Computed values

compound	symmetry	method	remark	result	experiment
MgCr2Se4	Fd-3m	DFT-r2SCAN	-	energy above the convex hull 0.0 meV/atom; atomisation energy per atom 3.72 eV per atom; crystallographic density D_x 4.79 g/cm^3	-
Mn₂SiS₄ olivine	-	DFT-r2SCAN	-	energy above the convex hull 0.0 meV/atom; atomisation energy per atom 4.25 eV per atom; crystallographic density D_x 3.21 g/cm^3	Mn2SiS4 (phase not stated): density = 3.17 g/cm³ (orthorhombic, X-ray density)
KHSeO₃	P1̄, triclinic	DFT-r2SCAN	-	energy above the convex hull 0.0 meV/atom; atomisation energy per atom 3.66 eV per atom; crystallographic density D_x 3.25 g/cm^3	-
NaCr₂ThO₈	I4̄m2, tetragonal	r²SCAN+U	-	energy above the convex hull 19 meV/atom; crystallographic density D_x 4.87 g/cm^3; ΔH_f (incl. SOC) -2.440 eV per atom	-
Tl2Mn2O7	Fd-3m	r²SCAN+U	-	energy above the convex hull 0.0 meV/atom; crystallographic density D_x 8.58 g/cm^3; ΔH_f (incl. SOC) -1.407 eV per atom	-
Na₃BaSr₂BiAs₂	Amm2, orthorhombic	r²SCAN+rVV10	-	energy above the convex hull 24 meV/atom; atomisation energy per atom 3.04 eV per atom; crystallographic density D_x 4.62 g/cm^3; ΔH_f (incl. SOC) -1.010 eV per atom	-
Tl2CuHgCl6	C2/m	r²SCAN+U+rVV10	-	energy above the convex hull 16 meV/atom; crystallographic density D_x 5.58 g/cm^3; ΔH_f (incl. SOC) -0.888 eV per atom	-
CsPuO₂(CO₃)	P6₃/mmc, hexagonal	DFT-r2SCAN	-	energy above the convex hull 0.0 meV/atom; atomisation energy per atom 5.68 eV per atom; crystallographic density D_x 5.73 g/cm^3; ΔH_f (incl. SOC) -2.479 eV per atom	-
Na₂AuSb	Cmcm, orthorhombic	r²SCAN+rVV10	-	energy above the convex hull 0.0 meV/atom; atomisation energy per atom 2.73 eV per atom; crystallographic density D_x 6.03 g/cm^3; ΔH_f (incl. SOC) -0.505 eV per atom	-
Rb₃CoO₃	P6₃/m, hexagonal	r²SCAN+U	-	energy above the convex hull 0.0 meV/atom; crystallographic density D_x 3.75 g/cm^3	-
TlH₂Cl₃	C2/c, monoclinic	DFT-r2SCAN	-	energy above the convex hull 5 meV/atom; atomisation energy per atom 2.56 eV per atom; crystallographic density D_x 3.79 g/cm^3; ΔH_f (incl. SOC) -0.756 eV per atom	-
Cs2USBr5	I4mm	r²SCAN+U	-	energy above the convex hull 65 meV/atom; crystallographic density D_x 4.57 g/cm^3	-
Cr₄OF₁₁	C2, monoclinic	r²SCAN+U	-	energy above the convex hull 28 meV/atom; crystallographic density D_x 3.93 g/cm^3	-
BaHg2O2Cl2	P4/mbm	DFT-r2SCAN	-	energy above the convex hull 0.0 meV/atom; atomisation energy per atom 3.12 eV per atom; crystallographic density D_x 6.92 g/cm^3; ΔH_f (incl. SOC) -1.518 eV per atom	-
C₁₄H₄N₂O₈Zn₂	P4₂/mnm, tetragonal	r²SCAN+rVV10	-	energy above the convex hull 201 meV/atom; atomisation energy per atom 5.67 eV per atom; crystallographic density D_x 1.54 g/cm^3	-
CsSmO2	P63/mmc	DFT-r2SCAN	4f levels left out	energy above the convex hull 0.0 meV/atom; crystallographic density D_x 6.70 g/cm^3	-
CaAgCrF₆	P3̄1c, trigonal	r²SCAN+U	-	energy above the convex hull 50 meV/atom; crystallographic density D_x 3.99 g/cm^3	-
Cs₃PmU₂S₆	C2/m, monoclinic	r²SCAN+rVV10	-	energy above the convex hull 0.0 meV/atom; crystallographic density D_x 5.53 g/cm^3; net magnetisation without the 4f contribution 6 μB per formula unit; ΔH_f (incl. SOC) -1.873 eV per atom	-
SrMg2I6	C2/m	r²SCAN+rVV10	-	energy above the convex hull 31 meV/atom; atomisation energy per atom 3.02 eV per atom; crystallographic density D_x 4.33 g/cm^3; ΔH_f (incl. SOC) -1.414 eV per atom	-
C₁₆H₃₈N₄O₄	P1̄, triclinic	r²SCAN+rVV10	-	energy above the convex hull 55 meV/atom; atomisation energy per atom 4.26 eV per atom; crystallographic density D_x 1.26 g/cm^3	-
Mg(BH4)2	P42nm	DFT-r2SCAN	-	energy above the convex hull 31 meV/atom; atomisation energy per atom 3.20 eV per atom; crystallographic density D_x 0.95 g/cm^3	density = 0.987 g/cm³ (δ)
Dy2Si2O7	P-1	DFT-r2SCAN	4f levels left out	energy above the convex hull 0.0 meV/atom; crystallographic density D_x 6.26 g/cm^3	density = 6.06 g/cm³ (type B (triclinic), powder, 293 K, pycnometer)
Ba₃Sn₂As₄	P2₁/c, monoclinic	r²SCAN+rVV10	-	energy above the convex hull 0.0 meV/atom; atomisation energy per atom 3.89 eV per atom; crystallographic density D_x 5.34 g/cm^3; ΔH_f (incl. SOC) -1.022 eV per atom	-
GaF2	C2/c	DFT-r2SCAN	-	energy above the convex hull 96 meV/atom; atomisation energy per atom 4.02 eV per atom; crystallographic density D_x 4.47 g/cm^3	-